Calculated properties

compound, symmetry, system, functional, "lowest energy found relative to the nearest pair (charge +1, 4.5 Å apart) [eV]"
wurtzite GaN, P63mc, C on Ga's site next to In on Ga's site, r²SCAN, 0.22